Simulation summary

Q: What does DD-RSH-CAM give for interstitial Mo in 3R-molybdenum disulfide?
A: The zero phonon line (electron capture at charge +2) is 0.88 eV, the relaxation energy (electron capture at charge +2) is 0.05 eV, the emission peak if radiative (electron capture at charge +2) is 0.83 eV and the emission width at 300 K (electron capture at charge +2) is 0.11 eV.

Q: What does MACE-MPA-0 (machine-learned potential) give for Ru2Ni3Ag in P4/mmm, No. 123 (remark: without LO-TO splitting)?
A: The highest zone-center phonon is 213 cm⁻¹.

Task: estimate the r2SCAN+U result for MnGeO4 in Cmmm.
Answer: elastic constant (C11) 566 GPa, elastic constant (C12) 17.1 GPa, elastic constant (C13) 125 GPa, elastic constant (C22) 495 GPa, elastic constant (C23) 194 GPa and elastic constant (C33) 550 GPa

Task: estimate the r2SCAN+rVV10 result for Ba2ZnSi2S7 in C2/c, No. 15.
Answer: rms displacement along one axis at 0 K (Ba) 0.042 Å, rms displacement along one axis at 0 K (Zn) 0.048 Å, rms displacement along one axis at 0 K (Si) 0.049 Å and rms displacement along one axis at 0 K (S) 0.055 Å

Task: estimate the r2SCAN result for AlSiCN in P3m1, No. 156.
Answer: density 3.16 g/cm³ and cohesive energy 5.63 eV/atom

Task: estimate the LMBJ result for CaIn2O4 (calcium indate) in P21/m, No. 11.
Answer: electron effective mass 0.47 electron masses

Task: estimate the r2SCAN result for TiCoNiRh in Pmmm, No. 47.
Answer: permittivity at 633 nm (ε1) 9.9 and permittivity at 633 nm (ε2) 51

Task: estimate the M06-HF result for InO (indium monoxide) in I4/mmm, No. 139 (P = 4 GPa).
Answer: theoretical band gap 8.1 eV